With DFT (r2SCAN), we obtain for As2TeSe2 (#160) a Kurtz–Perry effective second-harmonic generation coefficient dKP of 384 pm/V, a maximum SHG coefficient d for parallel pump and harmonic polarizations of 538 pm/V and a Miller's delta of 0.014 pm/V.
Calculations on the Ar(111)/Nb2O5(001) interface with r2SCAN+rVV10 yield a work of interfacial separation of 0.112 J/m², a smallest cross-interface atomic separation of 3.17 angstrom and an interface dipole of -0.0862 eV.
With DFT (r2SCAN), we obtain for Ho3Co2Ge3 (#63) a Ge 4p orbital occupancy per atom of 3.1 and a centre of gravity of the occupied Ge 4p states with respect to the Fermi energy of -2.85 eV.
With DFT (r2SCAN), we obtain for W5AuBi (#10) a mean atomic volume of 19 Å^3/atom.
Calculations on Zn4OTe3 (#215) with hybrid DFT (HSE06) yield a calculated minimum direct band gap of 0.30 eV, a calculated electronic band gap Eg with SOC included of 0.11 eV, a calculated density of 5.78 g/cm³ and an energy relative to competing phases of 216 meV atom⁻¹.
Calculations on Y7WSi8O28 (P1) with r2SCAN0 yield a calculated density of 4.46 g/cm³ and an energy relative to competing phases of 38 meV atom⁻¹.
Calculations on K4Pa3NpN8 (R-3m) with DFT (r2SCAN) yield a calculated electronic band gap Eg with SOC included of 0.78 eV.
Calculations on amorphous La0.6Mg0.4O1.3 on 4H-SiC with DFT (r2SCAN) (remark: a learned potential made the glass) yield an insulator density of 5.202 g/cm³ and an ion-clamped dielectric constant of the insulator of 3.801.
Calculations on Na2CrH2F8 (#12) with r2SCAN+U yield a bulk modulus B0 of 37 GPa.
Calculations on CoGeS (#14) with DFT (r2SCAN) yield a mean Co Bader volume of 10.8 Å³, a mean Ge Bader volume of 15.2 Å³ and a mean S Bader volume of 16.9 Å³.
With r2SCAN+rVV10, we obtain for Ce3TiSb5 (P63/mcm) a mean atoms-in-molecules (AIM) charge on Ce of 1.43 e, a mean atoms-in-molecules (AIM) charge on Ti of 1.24 e and a mean atoms-in-molecules (AIM) charge on Sb of -1.11 e.
Calculations on Na2ZrGe2O7 (#2) with DFT (r2SCAN) yield a bulk modulus B0 of 80 GPa.